According to WC, rhombohedral Cs2KAl3Bi3H3 (R3) has a cell volume (hexagonal axes) of 1017 Å³, a number of atoms in the cell of 36 and a volume per atom of 28.25 Å³. At the DFT-PBEsol level, rhombohedral Pb2HfTiO6 (R3m) shows a cell volume (hexagonal axes) of 396.6 Å³, a number of formula units Z of 3 and a volume per atom of 13.22 Å³. According to r²SCAN+U, Ag2CoGaF7 weberite has a cell volume of 579.9 Å³ and a number of formula units Z of 4. According to DFT-PBE, triclinic LaY2ScO6 (P-1) has a cell volume of 302.0 Å³ and a number of formula units Z of 2. At the r²SCAN+rVV10 level, triclinic C12H22CoN4O6 (P-1) shows a cell volume (45 atoms) of 374.4 Å³ and a volume per atom of 8.320 Å³. At the r²SCAN+U+rVV10 level, tetragonal TlBiFeO3Br (P4/nmm) shows a cell volume (Z = 2) of 250.3 Å³ and a volume per atom of 17.88 Å³. According to DFT-r2SCAN, monoclinic Mg2V2O7 (C2/m) has a cell volume of 264.9 Å³, a number of atoms in the cell of 22 and a volume per atom of 12.04 Å³. At the PET-MAD-S 1.6 (machine-learned potential) level, orthorhombic V2SeS (Imm2) shows a cell volume of 115.2 Å³ and a number of atoms in the cell of 8. At the DFT-r2SCAN level, monoclinic Sn2Sb2O5 (P2_1/c) shows a cell volume of 1112 Å³ and a number of atoms in the cell of 72. According to r²SCAN+rVV10, tetragonal NbMoSi4 (P4/mmm) has a cell volume (Z = 1) of 83.40 Å³ and a volume per atom of 13.90 Å³. According to DFT-r2SCAN, monoclinic MgV2O6 (C2/m) has a cell volume (18 atoms) of 233.5 Å³ and a volume per atom of 12.97 Å³. According to DFT-HSE06, GeS2 (P1) has a cell volume of 1018 Å³, a number of atoms in the cell of 24 and a volume per atom of 42.40 Å³. According to DFT-PBEsol, ScAl2Ga2N5 (I-4m2) has a cell volume (20 atoms) of 230.9 Å³. At the DFT-r2SCAN level, FeNi11Ga2Al2 (P4/mmm) shows a cell volume (16 atoms) of 178.2 Å³ and a volume per atom of 11.14 Å³. At the SOGGA level, tetragonal RhPtAl2 (P4/mmm) shows a cell volume of 54.46 Å³, a number of atoms in the cell of 4 and a volume per atom of 13.62 Å³. At the DFT-r2SCAN level, triclinic Y2AgCuO4 (P-1) shows a cell volume (8 atoms) of 121.1 Å³.